Calculated properties

GePb4Te5 (I4, No. 79); PBEsol; cell volume (20 atoms): 640.1 Å³; volume per atom: 32.00 Å³
Br5ClRb2Ti (I4mm, No. 107); PET-OMAD-S (machine-learned potential); volume of the unit cell: 552.4 Å³; number of formula units Z: 2; volume per atom: 30.69 Å³
AgLiNbO6Sb (R3, No. 146); SevenNet-l3i5+D3(BJ) (machine-learned potential); cell volume V (hexagonal axes): 345.1 Å³; number of atoms in the cell: 30
Al2N4ScY (P4/mmm, No. 123); AM05; cell volume V (Z = 1): 87.68 Å³
C4HfNb2Ta (Pmmm, No. 47); PET-MAD-S 1.6 (machine-learned potential); volume of the unit cell: 91.64 Å³; number of formula units Z: 1
BaPd2S3 (P4_12_12, No. 92); r2SCAN; cell volume V (Z = 4): 573.1 Å³
BaSc2HfO6 (P4/mmm); PET-OMat-S (machine-learned potential); unit cell volume (Z = 1): 131.8 Å³
Ni2PtTa (P4/mmm, No. 123); HSE12s; unit cell volume (Z = 1): 52.65 Å³; volume per atom: 13.16 Å³
ordered Sn0.5Si0.5 (Cmc2_1, No. 36); optB88-vdW; unit cell volume: 224.5 Å³; number of atoms in the cell: 8; volume per atom: 28.06 Å³
chromium tantalate (I4_1md, No. 109); HSE06; conventional cell volume (Z = 4): 259.9 Å³
EuO6SrTi2 (Fm-3m, No. 225); PBEsol; unit cell volume (Z = 4): 469.8 Å³
Mo3Si8Ta3 (Amm2, No. 38); MACE-MPA-0 (machine-learned potential); volume of the conventional unit cell (Z = 2): 403.3 Å³
Pb2ZrTiO6 (P4/mmm); PBE; volume of the unit cell: 135.9 Å³; number of atoms in the cell: 10; volume per atom: 13.59 Å³
BeTe (F-43m); PET-OMAD-S (machine-learned potential); unit cell volume (Z = 4): 177.0 Å³; volume per atom: 22.13 Å³
CrFe4Rh (F-43m, No. 216); PBEsol (remark: doubtful); unit cell volume: 275.8 Å³; number of atoms in the cell: 24
NbPtTa (P4/nmm, No. 129); SevenNet-l3i5 (machine-learned potential); unit cell volume (6 atoms): 105.2 Å³
Al2HfRu (I-4m2, No. 119); LDA; unit cell volume: 121.1 Å³; number of atoms in the cell: 8
Co3Pd5 (P4/mmm); r2SCAN; cell volume: 108.9 Å³; number of atoms in the cell: 8
Li2SnF6 (P-31m); r2SCAN; unit cell volume: 94.92 Å³; number of formula units Z: 1
AgAu3Hg4S2Se2 (P1, No. 1); PET-MAD-S 1.6 (machine-learned potential) (remark: doubtful: it relaxed to a cell whose proportions differ from the given one's by over 8%); volume of the conventional unit cell (Z = 1): 309.6 Å³
Ti5Ni3 (P4/mmm); HSE06; unit cell volume: 113.8 Å³; number of atoms in the cell: 8; volume per atom: 14.23 Å³
CoPd7 (Fm-3m, No. 225); MACE-MPA-0 (machine-learned potential); volume of the conventional unit cell (Z = 4): 481.6 Å³; volume per atom: 15.05 Å³
Tl4Sc3PaTe8 (R-3m); r²SCAN+rVV10; unit cell volume (hexagonal axes): 1540 Å³; number of atoms in the cell: 48; volume per atom: 32.08 Å³
LaYAl2O6 (P4/mmm); PBE; volume of the unit cell: 107.1 Å³; number of atoms in the cell: 10